Q: What does PBE0 give for SrHfTeO6 (P312)?
A: The volume is 14.8 Å³ per atom.

Task: estimate the r²SCAN result for Ga3NAs2 (Imm2).
Answer: volume 18.3 Å³ per atom

Task: estimate the r²SCAN result for Li2IrTeSe5 (P-1).
Answer: volume 21.8 Å³ per atom

Task: estimate the r²SCAN result for IrGe2 (Fm-3m).
Answer: volume 17.3 Å³ per atom